DFT results

orthorhombic MgCd2Cu (space group Fmmm, No. 69) was studied in SevenNet-l3i5 (machine-learned potential), where its volume of the unit cell equals 294.6 Å³ and its number of formula units Z equals 4.
Within DFT (r2SCAN), Pb2Cu(PO4)2 (space group C2/m) is found to have a volume of the unit cell (Z = 2) of 382.7 Å³.
Cs2NaAsBr5Cl (space group I4mm) was studied in hybrid DFT (HSE06), where its volume of the unit cell (20 atoms) equals 684.0 Å³.
Within r2SCAN+rVV10, trigonal KYZnBr6 (space group P-31c, No. 163) is found to have a volume of the unit cell of 588.1 Å³, a number of atoms in the cell of 18 and a volume per atom of 32.67 Å³.
cubic BaTiO3 (space group Pm-3m) was studied in r2SCANh, where its volume of the unit cell (Z = 1) equals 63.15 Å³.
Within PET-OMat-S (machine-learned potential), monoclinic BaZnCd (space group C2/m, No. 12) is found to have a volume of the unit cell of 362.2 Å³ and a number of formula units Z of 4.
tetragonal GeZn2O4 (space group I-42m, No. 121) was studied in DFT (PBE), where its volume of the unit cell (Z = 2) equals 191.2 Å³.
Within DFT (PBE), γ-Ge3N4 (space group Fd-3m, No. 227) is found to have a volume of the unit cell of 574.2 Å³, a number of atoms in the cell of 56 and a volume per atom of 10.25 Å³.
tetragonal ScSnTe (space group P4/nmm, No. 129) was studied in r2SCAN-L, where its volume of the unit cell equals 151.8 Å³, its number of atoms in the cell equals 6 and its volume per atom equals 25.31 Å³.
monoclinic SnCdO2 (space group Pm, No. 6) was studied in MACE-MPA-0 (machine-learned potential), where its volume of the unit cell equals 208.4 Å³ and its number of formula units Z equals 3.
Within HSEsol, tetragonal CsKHg2Cl6 (space group I422, No. 97) is found to have a volume of the unit cell of 593.2 Å³ and a number of atoms in the cell of 20.
YPt2 (space group Fd-3m) was studied in DFT (r2SCAN), where its volume of the unit cell (Z = 8) equals 447.1 Å³.
trigonal TiAlSi (space group P3212, No. 153) was studied in N12, where its volume of the unit cell equals 133.1 Å³ and its number of formula units Z equals 3.
monoclinic Zn2AlO2(AsO4) (space group P21/m, No. 11) was studied in r2SCAN+rVV10, where its volume of the unit cell (20 atoms) equals 202.4 Å³.
trigonal TiMoN (space group P3m1, No. 156) was studied in DFT (PBE), where its volume of the unit cell equals 36.90 Å³, its number of atoms in the cell equals 3 and its volume per atom equals 12.30 Å³.
orthorhombic La2Ag3AuSi4 (space group C222, No. 21) was studied in DFT (r2SCAN), where its volume of the unit cell equals 393.8 Å³ and its number of atoms in the cell equals 20.